[r2SCAN] bixbyite thulium(III) oxide, temperature: 600 K: third- to second-order force ratio F_3/F_2 in percent at classical thermal displacements = 20, Γ_4ph as a percentage of Γ_total for heat-carrying phonons = 5, percentage of lattice thermal conductivity from wave-like tunnelling = 13
[r2SCAN] Pr3RuSi3 [C2/m]: cell volume per atom = 22.9 Å^3/atom
[r²SCAN+rVV10] Rb3Ca2USe6 [C2/m]: formation energy = -1.79 eV per atom
[r2SCAN] PdPtZn2 [P4/mmm]: unscreened intraband plasma energy = 7.13 eV, lowest of the three principal unscreened plasma energies = 6.11 eV, localized surface plasmon resonance quality factor −ε_1/ε_2 at 633 nm = 0.44, absorptance averaged over the solar spectrum in the opaque limit = 33 %, luminous transmittance of a 10 nm thick film = 33 %, interband ε_2 averaged over 800–2500 nm = 17
[r2SCAN] La3Zn2Al4 [#12]: net magnetic moment μ = 0.08 Bohr magnetons per atom
[r2SCAN] SrCaIr2Si2 [P4mm]: N(E_F) including spin-orbit coupling = 0.48 per eV per atom
[HSE06] La3CoO6 [Cmc21], (110) surface, ending in O over La, O and Co, from the bulk band edges: surface electron affinity = 1.89 eV
[r2SCAN] YRh2B2C [#139] (remark: without LO-TO splitting): highest Γ-point phonon frequency = 1270 cm⁻¹
[r²SCAN+rVV10] Ga4SnSb2Te [#121]: net magnetic moment μ = 0.00 Bohr magnetons per atom
[PBEsol] ZrTe2 (zirconium ditelluride) [#12]: B_0 = 71 GPa
[r2SCAN] HgZnS2 [#31]: maximum phonon wavenumber = 326 cm⁻¹, maximum longitudinal phonon frequency at the Gamma point = 326 cm⁻¹
[WC] WMoRuRh [#99], 1:1 superlattice: density of states within about 0.4 eV of the Fermi energy = 0.781 states/eV per atom
[r2SCAN] Cu3PuSe3 [R-3]: in-plane (ab) electron effective mass = 18 m0, electron effective mass m_e* along the c direction = 14 m0
[r2SCAN] LiAg5F6 [C2/m]: electron density-of-states effective mass = 0.47 m0, electron effective density of states (Nc) at 300 K = 8.2e+18 cm^-3, energy offset of the second conduction band from the first = 4.69 eV, effective mass of holes = 2.4 m0, density-of-states mass m_d* for holes = 5.8 m0, effective density of states in the valence band at 300 K = 3.5e+20 cm^-3
[r2SCAN] (102)-oriented NiPt3 surface [#123], top layer Pt, then NiPt: average surface stress (f_xx + f_yy)/2 (positive in tension) = 3.9 N/m
[r²SCAN+rVV10] CdIn2SiAs4 [I-42m]: pressure derivative of the highest mode frequency = 7.9 cm-1/GPa, Grüneisen parameter of the highest-frequency mode = 1.36, minimum of −∂ln ω_i/∂ln V over modes with ω_i ≥ 50 cm-1 = -0.3, bulk modulus = 65 GPa
[r2SCAN] Y4CoIn3 [#123]: volume dependence of the magnetic moment, ∂ln m/∂ln V = 0.52, bulk modulus = 64.7 GPa
[r2SCAN] Cs2RbGdF6 [#225]: electron band mass = 0.52 m0
[HSE06] Li2NiCo(PO4)2 [#11]: calculated E_g = 4.61 eV
[HSE06+SOC] NaPd3Si2 [#44]: ratio of electrical conductivity to relaxation time at 300 K without doping = 210 ×10¹⁸ per Ω m s, ratio of electrical conductivity to relaxation time at 600 K without doping = 210 ×10¹⁸ per Ω m s, ratio of electrical conductivity to relaxation time at 900 K without doping = 210 ×10¹⁸ per Ω m s
[r²SCAN+SOC] CaLaGaO4 [#62], mobile electrons: S at carrier concentration 1e+18 cm⁻³ and T = 900 K = -545 μV K⁻¹, S at carrier concentration 1e+19 cm⁻³ and T = 900 K = -349 μV K⁻¹, S at carrier concentration 1e+20 cm⁻³ and T = 900 K = -166 μV K⁻¹
[r²SCAN+rVV10] YbSnI4 [P2/m]: electron band mass = 0.60 m0
[r2SCAN] CoPdAs [#129]: interband imaginary permittivity ε″ at 3 eV = 13, interband imaginary permittivity ε″ at 5 eV = 6.7
[r²SCAN+U] Na3Ni5O10 [#2]: Weiss constant θ = -11 K